r2SCAN+SOC gives Ta2NbRu (P4/mmm) a cell volume V of 66.54 Å³ and a number of formula units Z of 1.

r2SCAN predicts that Ag16Cd7RuSi8O32 (P1) has a cell volume V of 868.5 Å³ and a number of formula units Z of 1.

r2SCAN+rVV10 predicts that Mg$_{3}$Se$_{2}$S (No. 9) has a cell volume V of 595.4 Å³ and a number of atoms in the cell of 24.

r2SCAN+rVV10 gives titania-II (No. 60) a cell volume V of 121.8 Å³ and a number of atoms in the cell of 12.

SevenNet-l3i5 (machine-learned potential) gives Co$_{3}$Ni$_{2}$Cu (No. 164) a cell volume V of 66.21 Å³ and a number of atoms in the cell of 6.

PET-MAD-S 1.6 (machine-learned potential) predicts that TiZrSn$_{2}$Bi$_{2}$ (No. 99) has a cell volume V of 144.0 Å³, a number of formula units Z of 1 and a volume per atom of 24.00 Å³.

r2SCAN gives Si$_{2}$CGe (No. 115) a cell volume V of 60.28 Å³ and a number of atoms in the cell of 4.

r2SCAN predicts that ZrOsBe$_{4}$ (No. 216) has a cell volume V (Z = 4) of 266.2 Å³.

r2SCAN gives RhIrAl$_{2}$ (No. 123) a cell volume V of 53.20 Å³ and a number of formula units Z of 1.

r2SCAN+rVV10 gives Pb$_{3}$Po$_{2}$Br$_{2}$ (No. 12) a cell volume V (14 atoms) of 514.5 Å³ and a volume per atom of 36.75 Å³.

optB86b-vdW gives InAlO3 (Pm-3m) a cell volume V of 50.45 Å³ and a number of atoms in the cell of 5.

PET-OMAD-S (machine-learned potential) gives PtAl$_{3}$ (No. 221) a cell volume V (Z = 1) of 58.63 Å³.

MACE-MPA-0 (machine-learned potential) gives orthorhombic BaZnTe2O7 (#40) a cell volume V (Z = 4) of 660.6 Å³.

vdW-DF-C09 predicts that Sc$_{2}$GeCl$_{2}$ (No. 166) has a cell volume V (hexagonal axes) of 323.2 Å³ and a number of atoms in the cell of 15.

r2SCAN predicts that InGa$_{3}$As$_{4}$ (No. 38) has a cell volume V (16 atoms) of 386.6 Å³ and a volume per atom of 24.16 Å³.

r2SCAN gives LaB$_{2}$N$_{3}$ (No. 43) a cell volume V of 612.0 Å³ and a number of formula units Z of 8.

EAM (force field) gives TaFeNi2 (I4/mmm) a cell volume V of 95.75 Å³, a number of atoms in the cell of 8 and a volume per atom of 11.97 Å³.

SevenNet-0 (machine-learned potential) predicts that Ni$_{5}$Hg (No. 65) has a cell volume V of 149.3 Å³ and a number of formula units Z of 2.

r2SCAN gives Y3FePd2Al3 (P-62m) a cell volume V (Z = 1) of 176.6 Å³ and a volume per atom of 19.62 Å³.

HSE06+D3(BJ) predicts that C22H4F8O2 (P-1) has a cell volume V (36 atoms) of 396.0 Å³.

PBEsol predicts that FePd$_{4}$ (No. 87) has a cell volume V (10 atoms) of 141.1 Å³.

vdW-DF predicts that In$_{5}$PAs$_{4}$ (No. 119) has a cell volume V of 615.4 Å³ and a number of formula units Z of 2.

r2SCAN gives Sc$_{3}$CrB$_{7}$ (No. 63) a cell volume V of 438.7 Å³ and a number of atoms in the cell of 44.

PBE gives Sn$_{7}$Ge (No. 8) a cell volume V of 566.1 Å³ and a number of atoms in the cell of 16.

PBEsol predicts that Mg$_{4}$SSe$_{3}$ (No. 25) has a cell volume V of 201.6 Å³, a number of atoms in the cell of 8 and a volume per atom of 25.21 Å³.

r2SCAN predicts that AgTiVO$_{5}$ (No. 62) has a cell volume V (Z = 4) of 391.7 Å³ and a volume per atom of 12.24 Å³.

EAM (force field) gives ZrTiPd (P4/mmm) (remark: doubtful: it relaxed to a cell whose proportions differ from the given one's by over 8%) a cell volume V of 113.4 Å³ and a number of atoms in the cell of 6.

r2SCAN+rVV10 gives iron disilicide (FeSi$_{2}$) (No. 64) a cell volume V (Z = 16) of 583.6 Å³.

r2SCAN predicts that AlAsO3 (R-3) has a cell volume V (hexagonal axes) of 391.8 Å³ and a number of atoms in the cell of 30.

PBE predicts that Ta$_{3}$B$_{2}$C$_{2}$ (No. 71) has a cell volume V (14 atoms) of 144.2 Å³ and a volume per atom of 10.30 Å³.

LDA gives In$_{4}$N$_{2}$AsSb (No. 156) a cell volume V of 176.2 Å³ and a number of formula units Z of 1.

LDA gives Zn$_{6}$S$_{2}$Te$_{3}$Se (No. 1) a cell volume V (12 atoms) of 283.6 Å³.